Calculated properties

According to PBEsol, PbZnSeTe in P3m1, no. 156 has a cell volume (4 atoms) of 131.4 Å³ and a volume per atom of 32.85 Å³. According to PET-OMAD-S (machine-learned potential), NbZr2CN2 in Imm2, no. 44 has a cell volume (Z = 2) of 139.2 Å³ and a volume per atom of 11.60 Å³. According to r2SCAN, Sc3InN4 in Pm-3m, no. 221 has a cell volume (8 atoms) of 93.77 Å³. According to revTPSS, ZrRhCuSi2 in I-4m2, no. 119 has a cell volume of 145.2 Å³ and a number of atoms in the cell of 10.